DFT (r2SCAN) predicts that the (001) surface plane of monoclinic F4HKOTe (P2_1) (terminated by F over TeF, from the bulk band edges) has a CBM depth below vacuum of 1.86 eV.